formula & symmetry & case & functional & result \\
\hline
HoKSe2 (holmium potassium selenide) & No. 166 & lattice fixed to that of HoTlSe2 & PBEsol & mean distance to the nearest neighbour 2.937 Å; mean distance from the K site to its 6 nearest neighbours 3.239 Å \\
SrSiAs2 & - & (110) film, about 10 Å thick, orientation given in the ordered crystal's axes, with antimony in place of the outermost arsenic & PBEsol & mean distance to the nearest neighbour 2.537 Å; height between the outermost atoms 9.418 Å; distance from a replaced site to the nearest atom of the rest of the film 2.439 Å \\
Ba3Cu2O6 (barium copper oxide) & No. 139 & (101) slab, 11.5 Å thick film & PBEsol & mean distance to the nearest neighbour 2.122 Å; distance between the film's outermost nuclei 10.84 Å; shortest distance between two atoms 1.833 Å \\
Ti5Pt intermetallic & No. 65 & uniaxial ε_[010] = +3%, ε⊥ = 0 & r2SCAN & mean distance to the nearest neighbour 2.742 Å; shortest distance from Ti to its first shell of neighbours 2.729 Å; longest distance from Ti to its first shell of neighbours 3.453 Å \\
GdCoSi3 (gadolinium cobalt silicide) & No. 107 & (100) slab, 8.1 Å thick film & PBEsol & mean distance to the nearest neighbour 2.350 Å; distance between the film's outermost nuclei 6.239 Å; shortest distance between two atoms 2.164 Å \\
Y2Se3 & Fddd & (001) surface, 12.1 Å film & HSE06 & mean distance to the nearest neighbour 2.778 Å; distance between the film's outermost nuclei 10.17 Å; shortest distance between two atoms 2.718 Å \\
Na2AuGaF6 (sodium gold gallium fluoride) & No. 12 & lattice fixed to that of Ag2AuGaF6 & PBEsol & mean distance to the nearest neighbour 2.000 Å; mean distance from the Na site to its 4 nearest neighbours 2.278 Å \\
C (carbon) & No. 166 & +3.6% [1-100]/[0001] shear strain & r2SCAN+rVV10 & mean distance to the nearest neighbour 1.418 Å; shortest distance from C to its first shell of neighbours 1.418 Å; longest distance from C to its first shell of neighbours 1.418 Å \\
KZrF5 (potassium zirconium fluoride) & No. 71 & (001) slab, 9.1 Å thick film & HSE06 & mean distance to the nearest neighbour 2.068 Å; distance between the film's outermost nuclei 8.627 Å; shortest distance between two atoms 1.916 Å \\
FePt4Pd4 & I4/mmm & (110) surface, 5.8 Å film & r2SCAN & mean distance to the nearest neighbour 2.671 Å; distance between the film's outermost nuclei 3.804 Å; shortest distance between two atoms 2.663 Å \\
Ta2WTi & Fm-3m & on the lattice of Ta2WCu & r2SCAN & mean distance to the nearest neighbour 2.755 Å; mean distance from the Ti site to its 8 nearest neighbours 2.755 Å \\
ScInSe2 (scandium indium selenide) & No. 194 & lattice fixed to that of ScInS2 & r2SCAN & mean distance to the nearest neighbour 2.759 Å; mean distance from the Se site to its 3 nearest neighbours 2.658 Å \\